Calculated properties

MnPSe3 in C2/m, at 600 K by r2SCAN+rVV10 -> median mean free path (MFP) of heat-conducting phonons 22 nm, median group speed of heat-conducting phonon modes 2.2 km/s, median phonon lifetime (heat-carrying modes) 9.0 ps
Hf6Zn6N in Fd-3m by r2SCAN -> on-site magnetic moment m_Hf 0.07 μB
Mn2VSe4 in C2/m, at 600 kelvin by r2SCAN (remark: metallic, and in good metals electrons carry most of the heat; the lattice part leaves out scattering by electrons, so may be too high) -> κ_lat (a axis) 1.2 W/m·K, phonon thermal conductivity along b 1.4 W/m·K, κL,c 1.0 W/m·K
I-42d CuGaTe2(103) on I-42d AgInS2(103) by HSE06 (remark: not checked against measurements) -> valence band offset (CuGaTe2 relative to AgInS2) 1.10 eV, conduction band offset (CuGaTe2 relative to AgInS2) 0.85 eV
Ga0.622Al0.378Sb in F-43m, randomly mixed alloy by r2SCAN+rVV10 -> avg. NN spacing (Ga–Sb) 2.65 Å, avg. NN spacing (Al–Sb) 2.66 Å
SrScAu4Zn2 in R-3m by r2SCAN -> total DOS at the Fermi energy calculated with SOC 0.39 per eV per atom
K2SrThTe4 in P2/m by r2SCAN+SOC -> valence-band spin-splitting energy 0.00 meV, linear-in-k valence-band spin-splitting parameter 0.00 eV Å, spin-splitting energy ΔE (CB) 0.00 meV, spin-splitting coefficient α for conduction electrons 0.00 eV Å
La3LuO6 in P3m1, +1.2% uniaxial strain along [0001] by r2SCAN -> wavenumber of the lowest-lying optical phonon at the Brillouin zone centre (negative if imaginary) 55.95 cm^-1, ε∞ (isotropic average) 4.401, static refractive index n(0) averaged over directions 2.098, extraordinary minus ordinary refractive index -0.039